{"formula": "Mg8ZnN6", "sg": "P63/mcm", "xc": "r2SCAN", "volume of the unit cell (30 atoms) [Å³]": 372.0}
{"formula": "FeCo4", "sg": "C2/m", "xc": "EAM (force field)", "volume of the unit cell (Z = 2) [Å³]": 112.1, "volume per atom [Å³]": 11.21}
{"formula": "KBrF4", "sg": "I4/mcm", "xc": "r2SCAN+U", "volume of the unit cell (24 atoms) [Å³]": 421.0}
{"formula": "Li2Cd2PSb", "sg": "R3m", "xc": "revPBE0", "volume of the unit cell (hexagonal axes, 18 atoms) [Å³]": 399.0}
{"formula": "B2 PdCu", "xc": "r2SCAN", "volume of the unit cell [Å³]": 26.46, "number of formula units Z": 1}
{"formula": "Zn3MoN4", "sg": "I-42m", "xc": "r2SCAN+rVV10", "volume of the unit cell [Å³]": 191.2, "number of atoms in the cell": 16}
{"formula": "TlYZrS6", "sg": "C2/m", "xc": "r2SCAN+rVV10", "volume of the unit cell [Å³]": 828.7, "number of formula units Z": 4, "volume per atom [Å³]": 23.02}
{"formula": "Ba3Y2O6", "sg": "I4/mmm", "xc": "MACE-MPA-0 (machine-learned potential)", "volume of the unit cell (Z = 2) [Å³]": 426.6}